Task: estimate the DFT-r2SCAN result for TcY<sub>2</sub>Ba<sub>3</sub>O<sub>9</sub> (P-3m1).
Answer: mean Bader basin volume (Ba) 23.6 Å³, mean Bader basin volume (Y) 11.8 Å³, mean Bader basin volume (Tc) 8.8 Å³ and mean Bader basin volume (O) 14.2 Å³

Q: What does DFT-r2SCAN give for PtIrNb<sub>14</sub> (Cmmm)?
A: The mean Bader basin volume (Nb) is 16.8 Å³, the mean Bader basin volume (Ir) is 22.3 Å³ and the mean Bader basin volume (Pt) is 22.1 Å³.

Q: What does r2SCAN+U give for TiPbF<sub>5</sub> (C2/c)?
A: The mean Bader basin volume (Pb) is 22.0 Å³, the mean Bader basin volume (Ti) is 8.2 Å³ and the mean Bader basin volume (F) is 16.7 Å³.

Q: What does DFT-r2SCAN give for Mo<sub>6</sub>TmS<sub>8</sub> (R-3)?
A: The mean Bader basin volume (Tm) is 15.5 Å³, the mean Bader basin volume (Mo) is 13.1 Å³ and the mean Bader basin volume (S) is 22.0 Å³.

Task: estimate the DFT-r2SCAN result for Nb<sub>2</sub>ZrSi<sub>2</sub> (P4/mbm).
Answer: mean Bader basin volume (Zr) 14.8 Å³, mean Bader basin volume (Nb) 16.3 Å³ and mean Bader basin volume (Si) 18.0 Å³

Task: estimate the DFT-r2SCAN result for AuPdY<sub>2</sub> (Amm2).
Answer: mean Bader basin volume (Y) 16.2 Å³, mean Bader basin volume (Pd) 29.0 Å³ and mean Bader basin volume (Au) 30.9 Å³

Q: What does DFT-r2SCAN give for La2IrAl3 (R-3m)?
A: The mean Bader basin volume (La) is 21.7 Å³, the mean Bader basin volume (Ir) is 30.6 Å³ and the mean Bader basin volume (Al) is 16.7 Å³.

Task: estimate the r2SCAN+U+rVV10 result for MoSe2Cl12 (Fdd2).
Answer: mean Bader basin volume (Mo) 12.4 Å³, mean Bader basin volume (Se) 14.4 Å³ and mean Bader basin volume (Cl) 28.5 Å³